First-principles data

At the DFT-PBEsol level, CoAu3 (Pm-3m) (remark: not the ground state) shows a unit cell volume of 62.27 Å³, a number of formula units Z of 1 and a volume per atom of 15.57 Å³.

According to DFT-r2SCAN, TlSeH (I4/m) has a unit cell volume of 558.7 Å³ and a number of atoms in the cell of 24.

According to r²SCAN+rVV10, SrZrAs₂ (R3m) has a unit cell volume (hexagonal axes, Z = 3) of 300.4 Å³.

At the DFT-r2SCAN level, SrRuO(O₂)₂ (P4/mcc) shows a unit cell volume (Z = 2) of 169.4 Å³ and a volume per atom of 12.10 Å³.

According to HSE06+D3, InGa₇Sb₈ (F4̄3m) has a unit cell volume of 1812 Å³ and a number of formula units Z of 4.

At the DFT-r2SCAN level, Li2GeO3 (Cc) shows a unit cell volume of 252.6 Å³, a number of formula units Z of 4 and a volume per atom of 10.53 Å³.

According to DFT-r2SCAN, LiAcPH (P4/nmm) has a unit cell volume of 148.2 Å³ and a number of atoms in the cell of 8.

According to r²SCAN+rVV10, Al₅Sb₃Te₃ (Pmm2) has a unit cell volume of 336.4 Å³ and a number of formula units Z of 1.

According to DFT-r2SCAN, BaCaCdAs₂ (Cmc2₁) has a unit cell volume (20 atoms) of 570.8 Å³.

At the PET-MAD-S 1.6 (machine-learned potential) level, Ba6SnO8 (Fm-3m) shows a unit cell volume of 1248 Å³, a number of formula units Z of 4 and a volume per atom of 20.80 Å³.

At the GFN1-xTB (tight binding) level, GeC₃ (P4̄m2) shows a unit cell volume of 34.49 Å³ and a number of atoms in the cell of 4.

At the DFT-r2SCAN level, TiTaRe₂Mo₄ (R3̄m) shows a unit cell volume (hexagonal axes) of 373.6 Å³ and a number of formula units Z of 3.

According to GAM, ordered Ba₀.₅Sr₀.₅Cl₂ (P4/mmm) has a unit cell volume (6 atoms) of 190.1 Å³.

According to MACE-MPA-0 (machine-learned potential), GdB6 (Pm-3m) has a unit cell volume (7 atoms) of 69.74 Å³.

At the DFT-PBEsol level, CuAl2-type FeGe₂ shows a unit cell volume of 164.6 Å³ and a number of formula units Z of 4.

According to LDA+SOC, K₂In₃ (I4/mmm) has a unit cell volume of 654.2 Å³ and a number of formula units Z of 4.

According to DFT-PBEsol, HfMoN (P4/nmm) has a unit cell volume of 77.45 Å³ and a number of formula units Z of 2.

According to MACE-MPA-0 (machine-learned potential), Sc₃AlSe₃S₃ (R3) has a unit cell volume (hexagonal axes) of 656.4 Å³ and a number of atoms in the cell of 30.

At the DFT-PBEsol level, In₆Se₇ (P2₁/m) shows a unit cell volume of 657.7 Å³ and a number of formula units Z of 2.

According to MACE-MPA-0 (machine-learned potential), L10 CoPd has a unit cell volume (2 atoms) of 26.82 Å³.

According to PET-OMat-S (machine-learned potential), CuCo₅Ge₃ (P6₃/mcm) has a unit cell volume (Z = 2) of 211.9 Å³.

At the CHGNet 0.3.0+D3(BJ) (machine-learned potential) level, CdZnS₂ (P3m1) shows a unit cell volume of 88.59 Å³ and a number of formula units Z of 1.

At the DFT-HSE06 level, Rb₃TeH (Pm3̄m) shows a unit cell volume of 178.4 Å³ and a number of formula units Z of 1.

According to vdW-DF3-opt2, CaBiO₂Br (P2₁/m) has a unit cell volume (10 atoms) of 208.7 Å³ and a volume per atom of 20.87 Å³.